DFT results

- RuPtO4 [Cmmm], 4 GPa: optPBE-vdW N(E) within ~0.2 eV of E_F 0.674 states/eV per atom
- α-lithium oxide: r2SCAN meta-GGA Li RMS displacement per axis at 0 K 0.077 angstrom, O RMS displacement per axis at 0 K 0.055 angstrom
- LaNiCuSn2 [P4/nmm]: r2SCAN meta-GGA mean Bader basin volume V_Bader of La 23.1 Å³, mean Bader basin volume V_Bader of Ni 16.4 Å³, mean Bader basin volume V_Bader of Cu 17.3 Å³, mean Bader basin volume V_Bader of Sn 24.1 Å³
- La3NbO7 [Cmcm]: HSE06 hybrid DFT net magnetization 0.00 μ_B/atom
- La2PdZn7 [P-4m2]: r2SCAN meta-GGA bulk elastic modulus 80 GPa
- MgCo4Al8 [I4/mmm]: r2SCAN meta-GGA logarithmic derivative of the magnetic moment with respect to volume 2.46, inverse volume compressibility 133 GPa
- MgAlBO4 [Pnma]: r2SCAN meta-GGA net magnetization 0.00 μ_B/atom
- Sb2Se2BrCl [P3m1]: r2SCAN+rVV10 energy above hull (E_hull) 45 meV atom⁻¹, cohesive energy per atom 2.83 eV per atom, theoretical density 4.94 g/cc, heat of formation with spin-orbit effects included -0.523 eV per atom
- Ga4PAs2Sb [I-4], uniaxial strain ε = -3% along [110]: LC-ωPBE mean atomic volume 22.0 Å^3/atom
- Ca2MnNi2 [C2/m]: HSE06 hybrid DFT calculated band gap E_g 0.00 eV
- triclinic Cu4O(AsO4)2, (010)-oriented surface: r2SCAN meta-GGA VBM depth below vacuum 6.81 eV
- Eu (europium) [Cmme]: r2SCAN meta-GGA L* value 81, a* value -3, b* 7, CIELAB chroma 7
- TaNiP [Pnma]: GGA-PBEsol theoretical density 11.89 g/cc, electronic density of states at the Fermi level N(E_F) 0.17 per eV per atom
- CBr3F (tribromofluoromethane) [Pnma]: r2SCAN+rVV10 energy above hull (E_hull) 198 meV atom⁻¹, cohesive energy per atom 2.92 eV per atom, theoretical density 3.56 g/cc
- Ba2LuWO6 [R-3m]: r2SCAN+U abs(C_Q) for Lu 76.8 MHz, highest NQR transition frequency for Lu 16.5 MHz, electric field gradient V_zz at W -29.2 ×10²¹ V/m², (V_xx − V_yy)/V_zz at the W site 0.00, electric field gradient V_zz at O -1.80 ×10²¹ V/m², (V_xx − V_yy)/V_zz at the O site 0.79
- Nb6SbTe [Pm-3], (100)-oriented surface, Nb2Te termination above Nb and, on the other side, Nb termination above Nb2Sb: r2SCAN meta-GGA average surface energy 2.09 J m-2, directionally averaged mean tensile surface stress f 2.0 N/m